Simulation summary

Within GGA-PBEsol, EuLaPo2 (P4/mmm, No. 123) (+1.5% shear strain between [001] and [100]) (remark: without LO-TO splitting) is found to have an ω_max(Γ) of 132 cm⁻¹.

FeCrP (Pnma, No. 62) was studied in r²SCAN (remark: without LO-TO splitting), where its ω_max(Γ) equals 459 cm⁻¹.

RhAuSn2 (P-3m1) was studied in PET-OMAD-S (machine-learned potential) (remark: without LO-TO splitting), where its ω_max(Γ) equals 201 cm⁻¹.

Na2TeBr6 (R-3, No. 148) was studied in r²SCAN+rVV10 (remark: without LO-TO splitting), where its ω_max(Γ) equals 203 cm⁻¹.

Within r²SCAN, VNaCs2O4 (P2_1/m, No. 11) (remark: without LO-TO splitting) is found to have an ω_max(Γ) of 847 cm⁻¹.

Pt2Ir3Mo (C2/m, No. 12) was studied in MACE-MPA-0 (machine-learned potential) (remark: without LO-TO splitting), where its ω_max(Γ) equals 171 cm⁻¹.

TaPt2Cu (Pmmm) was studied in r²SCAN (remark: without LO-TO splitting), where its ω_max(Γ) equals 189 cm⁻¹.

Within HSE, SnAuPdZr (F-43m, No. 216) (on the lattice of ZrPdCuSn) (remark: without LO-TO splitting) is found to have an ω_max(Γ) of 179 cm⁻¹.

Ga3In3NAs5 (Pmm2, No. 25) was studied in r²SCAN (remark: without LO-TO splitting), where its ω_max(Γ) equals 507 cm⁻¹.

MgCa4Se5 (R-3m, No. 166) was studied in r²SCAN+rVV10 (remark: without LO-TO splitting), where its ω_max(Γ) equals 290 cm⁻¹.

Within r²SCAN, Be2Cr (P6_3/mmc, No. 194) (remark: without LO-TO splitting) is found to have an ω_max(Γ) of 797 cm⁻¹.

Within GGA-PBEsol, A15 IrV3 (+3% uniaxial strain along [001]) (remark: without LO-TO splitting) is found to have an ω_max(Γ) of 335 cm⁻¹.

Ce2LiHO3 (Immm, No. 71) was studied in r²SCAN+U (remark: without LO-TO splitting), where its ω_max(Γ) equals 1409 cm⁻¹.

Na2SbF5 (P212121) was studied in r²SCAN (remark: without LO-TO splitting), where its ω_max(Γ) equals 521 cm⁻¹.

BiMgCo3O8 (R-3m) was studied in r²SCAN+U (remark: without LO-TO splitting), where its ω_max(Γ) equals 653 cm⁻¹.

Within HSE06+D3(BJ), ThOHBr (R-3m, No. 166) (on the lattice of ThOHCl) (remark: without LO-TO splitting) is found to have an ω_max(Γ) of 1376 cm⁻¹.

Within rigid-ion Morse (force field), Ti2ZrSr3O9 (P-3m1, No. 164) (remark: without LO-TO splitting) is found to have an ω_max(Γ) of 899 cm⁻¹.

C4H6S (C2/c, No. 15) was studied in r²SCAN+D3(BJ) (remark: without LO-TO splitting), where its ω_max(Γ) equals 3143 cm⁻¹.

Within rVV10, β-SeO2 (Pmc21) (+1.6% biaxial strain in the (001) plane) (remark: without LO-TO splitting) is found to have an ω_max(Γ) of 858 cm⁻¹.

Within MACE-MPA-0+D3(BJ) (machine-learned potential), ScLi2BS4 (I-4, No. 82) (on the lattice of Li2AlBS4) (remark: without LO-TO splitting) is found to have an ω_max(Γ) of 645 cm⁻¹.

Within r²SCAN, PbK4O4 (P-1, No. 2) (remark: without LO-TO splitting) is found to have an ω_max(Γ) of 570 cm⁻¹.

ZnMg5O6 (P-4m2, No. 115) was studied in GGA-PBEsol (remark: without LO-TO splitting), where its ω_max(Γ) equals 691 cm⁻¹.

Within SevenNet-0 (machine-learned potential), Ac2SrS2H4 (I4/mmm, No. 139) (remark: without LO-TO splitting) is found to have an ω_max(Γ) of 972 cm⁻¹.

La2Co4Ge3As (Amm2) (on the lattice of La2Co4Sb3As) was studied in r²SCAN (remark: without LO-TO splitting), where its ω_max(Γ) equals 231 cm⁻¹.